DFT results

tetragonal B7NSb6 (I-4m2) / DFT (PBEsol) / unit cell volume: 447.2 Å³ / number of atoms in the cell: 28
monoclinic Li2(N3)Cl (P2_1/m) / DFT (PBE) / volume of the conventional unit cell: 217.6 Å³ / number of atoms in the cell: 12 / volume per atom: 18.13 Å³
HoRhO3 (Pnma) / DFT (PBE) / volume of the unit cell (20 atoms): 230.6 Å³
tetragonal Ba3Y2S6 (I4/mmm) / DFT (PBE) / volume of the conventional unit cell (22 atoms): 685.0 Å³ / volume per atom: 31.14 Å³
tetragonal LiCuMnS2 (P4_222) / r2SCAN meta-GGA / cell volume V (Z = 2): 173.8 Å³ / volume per atom: 17.38 Å³
HoBiO3 (R3c) / r2SCAN meta-GGA / volume of the unit cell (hexagonal axes): 469.8 Å³ / number of atoms in the cell: 30
chalcopyrite LiGaTe2 / BEEF-vdW / volume of the unit cell: 499.2 Å³ / number of atoms in the cell: 16
tetragonal GeZnTe2 (I4/mcm) / DFT (PBEsol) / unit cell volume (16 atoms): 397.0 Å³ / volume per atom: 24.81 Å³
cubic MgV3N (Pm-3m) / vdW-DF / unit cell volume: 66.46 Å³ / number of atoms in the cell: 5 / volume per atom: 13.29 Å³
GaIn3As3Sb (Pmm2) / MACE-MPA-0 (machine-learned potential) / unit cell volume: 238.0 Å³ / number of atoms in the cell: 8
hexagonal Mg3ZnO4 (P-6m2) / DFT (PBE) / unit cell volume: 91.68 Å³ / number of formula units Z: 1
monoclinic CSi2O6 (C2) / MACE-MPA-0 (machine-learned potential) / unit cell volume: 193.0 Å³ / number of atoms in the cell: 18
orthorhombic In5Si2 (Cmcm) / DFT (PBEsol) / conventional cell volume (Z = 20): 3387 Å³
MoN (P63/mmc) / DFT-LDA / cell volume V (8 atoms): 77.53 Å³
monoclinic La3SbO3 (C2/c) / r2SCAN meta-GGA / unit-cell volume: 1366 Å³ / number of atoms in the cell: 56
Ti2NbCoSi4 (Pmmm) / MACE-MPA-0 (machine-learned potential) (remark: doubtful: it relaxed to a cell whose proportions differ from the given one's by over 8%) / volume of the unit cell: 114.1 Å³ / number of formula units Z: 1
SmCuO2 (R-3m) / DFT (PBEsol) / volume of the unit cell (hexagonal axes, 12 atoms): 192.8 Å³ / volume per atom: 16.06 Å³
Hf2Zr4AgAu (P4/mmm) / SevenNet-l3i5 (machine-learned potential) / cell volume V: 172.9 Å³ / number of formula units Z: 1
tetragonal CaPdIn6 (P4/mmm) / PET-OMAD-S (machine-learned potential) / unit cell volume: 198.8 Å³ / number of atoms in the cell: 8
trigonal Bi2Ti2S5 (P-3m1) / r2SCAN+D4 / unit cell volume (Z = 1): 191.7 Å³
monoclinic Cs4PtCO3 (Cm) / r2SCAN+rVV10 / conventional cell volume: 463.5 Å³ / number of formula units Z: 2 / volume per atom: 25.75 Å³
cubic LiPF6 (Fm-3m) / r2SCAN meta-GGA / unit cell volume: 381.3 Å³ / number of formula units Z: 4 / volume per atom: 11.92 Å³
delafossite AgGaO2 (R-3m) / LAK / unit cell volume (hexagonal axes, 12 atoms): 150.8 Å³
TaWS2Se2 (P-6m2) / PBE+D3(BJ) / unit cell volume (Z = 1): 115.6 Å³
Sc2Ni2Sn (P4/mbm) / r2SCAN meta-GGA / unit-cell volume: 168.3 Å³ / number of atoms in the cell: 10
orthorhombic LaAg2Si2 (Fmmm) / DFT (PBEsol) / cell volume V: 381.8 Å³ / number of atoms in the cell: 20 / volume per atom: 19.09 Å³
L10 PtZn / r2SCAN+rVV10 / unit cell volume (Z = 1): 27.94 Å³
chalcopyrite GaAlAs2 / HSE06 hybrid DFT / cell volume (16 atoms): 367.2 Å³
C2H8ClNOSn (P-1) / rVV10 / volume of the conventional unit cell: 315.7 Å³ / number of formula units Z: 2
VMnGa (I4mm) / PET-OMat-S (machine-learned potential) / volume of the conventional unit cell: 77.28 Å³ / number of formula units Z: 2 / volume per atom: 12.88 Å³
rock-salt VC (Fm-3m) / optB86b-vdW / unit cell volume: 71.07 Å³ / number of formula units Z: 4
tetragonal AuAl4Si (P4/mmm) / AM05 / conventional cell volume (6 atoms): 106.9 Å³